{"formula": "orthorhombic TiIrP", "sg": "Pnma, no. 62", "xc": "r²SCAN", "Bader volume averaged over Ti sites [Å³]": 9.5, "Bader volume averaged over Ir sites [Å³]": 17.7, "Bader volume averaged over P sites [Å³]": 14.4}